DFT results

crystal & space group & functional & result \\
\hline
KPbCoCl5 & C2/c & r²SCAN+U+rVV10 & main component Vzz of the EFG tensor at K 2.09 ×10²¹ V/m²; ηQ(K) 0.48; size of the K NMR quadrupolar coupling CQ 3.04 MHz; K NQR frequency ν_NQR (highest line) 1.58 MHz; main component Vzz of the EFG tensor at Pb -20.0 ×10²¹ V/m²; ηQ(Pb) 0.26 \\
KPrP4O12 & P21 & r2SCAN meta-GGA & main component Vzz of the EFG tensor at K 2.15 ×10²¹ V/m²; ηQ(K) 0.64; size of the K NMR quadrupolar coupling CQ 3.13 MHz; K NQR frequency ν_NQR (highest line) 1.67 MHz \\